DFT results

We ran r2SCAN+U+rVV10 on C4H12Co2N2O8P2 [P-1, #2] and found that its Neel temperature is 5.3 K, its mean field temperature is 19 K, its Curie Weiss temperature is -23 K, its magnon bandwidth is 3.0 meV and its fastest magnon speed is 1.3 km/s.
When SnCs8Sb4 [Fd-3m, #227] is calculated with r2SCAN, the volume is 53.2 Å³ per atom.